Computed values

Task: estimate the DFT-r2SCAN result for Ta4W3Pd (Pmmm, #47).
Answer: formation energy per atom -0.11 eV atom⁻¹